[DFT (r2SCAN)] CrPd5Bi intermetallic (P4/mmm, tetragonal): modulus of the Cr atomic spin moment with SO coupling = 3.45 μ_B
[DFT (r2SCAN)] WPt3S8 (P-3m1): calculated band gap = 0.0 eV
[DFT (r2SCAN)] Sc3Mg2Rh intermetallic (Cmmm, orthorhombic): abs. cross section per particle volume (small sphere in water, 400–700 nm) = 23 μm²/μm³, abs. cross section per particle volume (small sphere in water, 700–1350 nm) = 5.8 μm²/μm³
[DFT (r2SCAN)] ScNiPtZn intermetallic (F-43m, cubic): Sc 3d PDOS per atom integrated over occupied states = 2.0, occupied Sc 3d band center relative to the Fermi level = -2.85 eV, Ni 3d PDOS per atom integrated over occupied states = 9.0, occupied Ni 3d band center relative to the Fermi level = -1.70 eV, Pt 5d PDOS per atom integrated over occupied states = 9.1, occupied Pt 5d band center relative to the Fermi level = -3.87 eV